Computed values

Experiment gives U3O8 (Amm2) a formation enthalpy of -3536 kJ/mol (298 K, combustion calorimetry). Within r2SCAN, hexagonal triuranium octaoxide (U₃O₈) (P6̄2m) (started as P-62m) is found to have a ΔHf of -3.43 eV per atom.
orthorhombic NiSi₃Zr (Cmmm) was studied in BEEF-vdW, where its ΔHf equals -0.57 eV per atom.
Within r2SCAN+U, trigonal AlMo₅O₉ (P3̄) is found to have a ΔHf of -2.15 eV per atom.
orthorhombic ordered Ge₀.₅Si₀.₅O₂ (Cmmm) was studied in r2SCAN, where its ΔHf equals -2.37 eV per atom.
tetragonal Ag₂ScSn (P4/mmm) was studied in rSCAN, where its ΔHf equals -0.29 eV per atom.
hexagonal C₂InSbZr₄ (P6̄m2) was studied in r2SCAN, where its ΔHf equals -0.86 eV per atom.
TaNi2 (Cmmm) was studied in HSE06, where its ΔHf equals -0.04 eV per atom.
tetragonal In₃LaNi (I4̄m2) was studied in SevenNet-l3i5 (machine-learned potential), where its ΔHf equals -0.24 eV per atom.
Within r2SCAN, CsRb2CaF5 (Immm) is found to have a ΔHf of -3.34 eV per atom.
Within SevenNet-l3i5 (machine-learned potential), tetragonal Ag₃Ba₂S₂Se₂ (I4/mmm) is found to have a ΔHf of -0.95 eV per atom.
Within r2SCAN, cubic BiW₂₆ (Im3̄m) (no spin) is found to have a ΔHf of 0.13 eV per atom.
orthorhombic Cl₃FGe (Cmc2₁) was studied in r2SCAN+rVV10, where its ΔHf equals -1.49 eV per atom.
Within r2SCAN, tetragonal Cd₂GaO₄Rb (I4̄2m) is found to have a ΔHf of -1.55 eV per atom.
trigonal O₆SnTa₂ (P3̄1m) was studied in r2SCAN+rVV10, where its ΔHf equals -2.69 eV per atom.
TiPtAu (P4/nmm) was studied in vdW-DF2, where its ΔHf equals -0.68 eV per atom.
Within PBE, cubic cesium silver bismuth bromide (Cs₂AgBiBr₆) (Fm3̄m) is found to have a ΔHf of -1.15 eV per atom.
triclinic ordered Hf₀.₅Ti₀.₅Se₁.₂₅S₀.₇₅ (P1) was studied in SevenNet-l3i5 (machine-learned potential) (remark: doubtful: it includes the strain energy of another functional's geometry), where its ΔHf equals -1.29 eV per atom.
Within r2SCAN, CaLa8Co2 (C2/m) is found to have a ΔHf of 0.02 eV per atom.
ZrTiCo2Cu2In2 (P-4m2) was studied in LDA (remark: doubtful: it includes the strain energy of another functional's geometry), where its ΔHf equals -0.23 eV per atom.
Within HSEsol, mullite-type Al₂Bi₂Ga₂O₉ is found to have a ΔHf of -2.19 eV per atom.
LiYI4 (C2/m) was studied in rVV10, where its ΔHf equals -1.69 eV per atom.
Within r2SCAN, Pd6GeSi2 (P-62m) is found to have a ΔHf of -0.61 eV per atom.
Within r2SCAN+rVV10, orthorhombic O₆SiSnZr (Imma) is found to have a ΔHf of -2.92 eV per atom.
Within r2SCAN+rVV10, orthorhombic EuGa₂Te₄ (Cccm) is found to have a ΔHf of -0.85 eV per atom.